Calculated properties

La$_{3}$MgCo (C2/m, No. 12) | r2SCAN meta-GGA | quadrupole coupling size (Co) 36.8 MHz | highest NQR line (Co) 7.30 MHz